ordered Ba1.5Sr0.5YSbO6 [No. 146], 121Sb Mössbauer resonance; r²SCAN; average Mössbauer isomer shift (IS) referenced to InSb 8.41 mm/s
Ca7Bi2S10 [No. 2]; r²SCAN; K0 55 GPa
Y6WO12 [R-3]; a fit to the RPA's screening (on r²SCAN's bands); screening parameter μ 1.41 Å⁻¹
Cmme Pb2OClF(010) on Pnma Sb2S3(100); r²SCAN+rVV10 with HSE06 band edges; VBO (Pb2OClF − Sb2S3) -1.38 eV; CBO (Pb2OClF − Sb2S3) 0.17 eV
PbCdBr2I2 [No. 12], +3.38% shear strain between [010] and [001]; G0W0+BSE; binding energy of the first direct exciton 0.694 eV; index of refraction n at a wavelength of 589 nm accounting for electron-hole attraction 2.275
Cs2CoCrS4 [No. 70]; r²SCAN+rVV10; avg. Bader charge (Cs) 0.82 e; avg. Bader charge (Co) 0.79 e; avg. Bader charge (Cr) 1.29 e; avg. Bader charge (S) -0.93 e
strontium titanate (110) on top of copper aluminum disulfide (101); r²SCAN+rVV10 with HSE06 band edges; VBO (SrTiO3 − CuAlS2) -2.33 eV; CBO (SrTiO3 − CuAlS2) -2.13 eV
Rb3PaU3Te8 [R-3m]; r²SCAN+rVV10; ΔE_hull 14 meV per atom; atomisation energy per atom 4.36 eV atom⁻¹; crystallographic density Dx 6.01 g/cm³
AmSb3O9 [Cmcm]; r²SCAN; me*[001] 2.2 mₑ; electron effective mass me* along the a direction 7.2 mₑ; electron effective mass along b 7.5 mₑ
WCu [No. 2]; HSE12s; computed electronic band gap 0.00 eV
Mg6CoMnO8 [No. 123]; r²SCAN+U; G-modulus 115 GPa; elastic modulus (E) 282 GPa; ν 0.22; crystallographic density Dx 4.20 g/cm³; bulk modulus (K) 169 GPa; universal anisotropy 0.14
La6PtSb2 [No. 189], 121Sb Mössbauer resonance; r²SCAN+rVV10; chemical isomer shift of antimony with respect to InSb 1.28 mm/s
RbRe3Br10 [No. 12]; r²SCAN+rVV10; band gap pressure coefficient -63.8 meV/GPa; computed bandgap volume deformation potential αV 0.99 eV; computed hydrostatic deformation potential of the lowest direct gap (dE/d ln V) 0.92 eV; bulk modulus (K) 15.5 GPa
orthorhombic CsCaI3 [Pnma]; r²SCAN+rVV10; G-modulus 7.8 GPa; elastic modulus (E) 20.3 GPa; ν 0.31; crystallographic density Dx 4.13 g/cm³; bulk modulus (K) 17.7 GPa; universal anisotropy 0.73; vs expt.: density 4.1 g/cm³ (single crystal)
ordered Ni3Sn0.75Ge0.25 [No. 123]; r²SCAN; closest Ni–Ge contact distance 2.48 Å; smallest nickel–nickel separation d_min 2.48 Å; closest Ni–Sn contact distance 2.59 Å
ordered Hf0.25Ti1.75N [No. 44]; vdW-DF-C09; density of states N(E) averaged over approximately EF ± 0.4 eV 0.505 states/eV per atom